Simulation summary

With DFT-r2SCAN, we obtain for Sr3ScSn12 (space group P4/mmm, #123) a formation energy relative to the convex hull of 92 meV per atom, a cohesion energy of 3.37 eV atom⁻¹, a N(E_F) of 0.39 per eV per atom, a Sommerfeld parameter γ from the bare DOS at E_F of 14.7 mJ/(mol K²), a calculated density of 6.57 g cm⁻³ and a spin-orbit-corrected formation energy per atom of -0.335 eV atom⁻¹.